r2SCAN meta-GGA gives the crystalline Zr3WN4/amorphous HfO2 interface, with 4.5 interfacial O atoms per nm² (remark: a learned potential made the glass) a vacuum work function of the electrode cleaved from the insulator of 5.269 eV.